Computed values

Task: estimate the r2SCAN result for C4H7I2NSe2 (space group Cc).
Answer: unit-cell volume (64 atoms) 1048 Å³ and volume per atom 16.37 Å³

Q: What does PET-OMat-S (machine-learned potential) give for FeOSSr (space group Pmmm) (remark: doubtful: it relaxed to a cell whose proportions differ from the given one's by over 8%)?
A: The unit-cell volume (4 atoms) is 80.64 Å³.

Task: estimate the r2SCAN result for Al3Cu2Hf3Pd (space group P-62m).
Answer: unit-cell volume 148.2 Å³ and number of formula units Z 1

Task: estimate the r2SCAN result for SnTi2Zn2 (space group Cmmm).
Answer: unit-cell volume (Z = 2) 165.2 Å³

Task: estimate the r2SCAN result for F12Pd4Rb3 (space group P4/mmm).
Answer: unit-cell volume 302.9 Å³ and number of formula units Z 1

Task: estimate the r²SCAN+rVV10 result for AuLaS2 (space group C2/m).
Answer: unit-cell volume 219.6 Å³, number of atoms in the cell 8 and volume per atom 27.45 Å³

Task: estimate the r²SCAN-L result for chromium(III) chloride (CrCl3) (space group C2/m).
Answer: unit-cell volume 369.8 Å³ and number of formula units Z 4

Q: What does r²SCAN+U give for AlB3Mo2O9 (space group C2/c)?
A: The unit-cell volume (Z = 4) is 564.6 Å³ and the volume per atom is 9.410 Å³.

Q: What does PET-OMat-S (machine-learned potential) give for GeSiTa (space group I4mm)?
A: The unit-cell volume is 93.60 Å³, the number of atoms in the cell is 6 and the volume per atom is 15.60 Å³.

Q: What does r2SCAN give for Ge2IrLa (space group Immm)?
A: The unit-cell volume is 656.6 Å³, the number of atoms in the cell is 32 and the volume per atom is 20.52 Å³.

Q: What does PBE give for TaNbW2S5O3 (space group Cm)?
A: The unit-cell volume is 390.5 Å³ and the number of formula units Z is 2.

Task: estimate the r2SCAN result for galena (lead sulfide).
Answer: unit-cell volume (Z = 4) 213.2 Å³

Q: What does HSE06 give for Ge3Mn2O8 (space group C2/m)?
A: The unit-cell volume (26 atoms) is 277.9 Å³ and the volume per atom is 10.69 Å³.

Task: estimate the r2SCAN result for AsMn3 (space group Cmcm).
Answer: unit-cell volume (16 atoms) 244.6 Å³

Task: estimate the LDA result for LaZn5 (space group P6/mmm).
Answer: unit-cell volume 101.0 Å³ and number of atoms in the cell 6

Q: What does PBEsol give for cesium tantalate (CsTaO3) (space group Cmmm)?
A: The unit-cell volume (20 atoms) is 292.6 Å³.

Task: estimate the HSE06 result for MoGeC2 (space group P3m1).
Answer: unit-cell volume 97.49 Å³ and number of atoms in the cell 8

Q: What does PBEsol give for NbP2Ta (space group Pmc2_1)?
A: The unit-cell volume is 124.4 Å³ and the number of atoms in the cell is 8.

Q: What does r2SCAN give for AgCoZn6 (space group Pmm2)?
A: The unit-cell volume (Z = 1) is 110.6 Å³.

Task: estimate the r2SCAN result for NaRhO2 (space group P63mc).
Answer: unit-cell volume 87.52 Å³ and number of formula units Z 2

Q: What does PET-OMat-S+D3(BJ) (machine-learned potential) give for AgGaP2S6 (space group C2)?
A: The unit-cell volume (Z = 2) is 404.6 Å³.

Task: estimate the PBE result for cubic CaZrO3 (space group Pm-3m).
Answer: unit-cell volume 70.60 Å³ and number of formula units Z 1

Q: What does SevenNet-l3i5 (machine-learned potential) give for Ni2ScZr (space group Fm-3m)?
A: The unit-cell volume (Z = 4) is 262.7 Å³ and the volume per atom is 16.42 Å³.

Task: estimate the r2SCAN result for Zn16AsS15 (space group I-43m).
Answer: unit-cell volume 1263 Å³, number of formula units Z 2 and volume per atom 19.74 Å³

Q: What does r2SCAN give for C6Hf7Ta2Te3 (space group P6_3/mcm)?
A: The unit-cell volume (36 atoms) is 553.7 Å³ and the volume per atom is 15.38 Å³.

Task: estimate the PET-OMat-S+D3(BJ) (machine-learned potential) result for Ba2Pd2S3Se (space group Pm).
Answer: unit-cell volume 206.4 Å³ and number of formula units Z 1

Q: What does PBEsol give for strontium superoxide (SrO4) (space group C2/c)?
A: The unit-cell volume is 243.4 Å³ and the number of formula units Z is 4.

Q: What does HSE06 give for Cl6ReV (space group P-31m)?
A: The unit-cell volume is 251.1 Å³ and the number of formula units Z is 1.

Task: estimate the r2SCAN result for CCu2Ti2 (space group R-3m).
Answer: unit-cell volume (hexagonal axes, Z = 3) 193.4 Å³

Task: estimate the r2SCAN result for silver aluminum sulfide (AgAlS2) (space group Amm2).
Answer: unit-cell volume 676.4 Å³, number of formula units Z 8 and volume per atom 21.14 Å³

Q: What does r²SCAN+rVV10 give for K2NaScBr6 (space group Fm-3m)?
A: The unit-cell volume (Z = 4) is 1271 Å³ and the volume per atom is 31.77 Å³.

Q: What does rVV10 give for GeS5SeSn2 (space group P3m1)?
A: The unit-cell volume (Z = 1) is 207.6 Å³ and the volume per atom is 23.07 Å³.